Calculated properties

glassy Sn0.46In0.24Ge0.22Al0.08O1.84; r2SCAN+rVV10 (remark: a learned potential made the glass); average BEC of Al 2.89 e; average BEC of Ge 3.52 e; average BEC of In 3.37 e; average BEC of O -2.00 e; average BEC of Sn 4.04 e
glassy Sn0.57Ga0.23Ge0.2O1.89; r2SCAN+rVV10 (remark: a learned potential made the glass); average BEC of Ga 3.12 e; average BEC of Ge 3.59 e; average BEC of O -1.99 e; average BEC of Sn 4.06 e
glassy Sn0.29In0.28Zn0.25Ga0.18O1.52; r2SCAN+rVV10 (remark: a learned potential made the glass); average BEC of Ga 2.99 e; average BEC of In 3.26 e; average BEC of O -2.08 e; average BEC of Sn 4.03 e; average BEC of Zn 2.18 e
glassy S0.49Ge0.46Te0.05; r2SCAN+rVV10 (remark: a learned potential made the glass); average BEC of Ge 2.22 e; average BEC of S -1.92 e; average BEC of Te -1.44 e